At the PBEsol, harmonic level, HoTaB₄ (P6/mmm) shows a top of the phonon spectrum by PBEsol of 810 cm⁻¹, a most imaginary phonon (negative, or 0 if there is none) by PBEsol of 0 cm⁻¹, a lowest optical phonon at Γ (negative if imaginary) by PBEsol of 146 cm⁻¹ and a harmonic heat capacity at 298 K by PBEsol of 97.8 J/(mol K).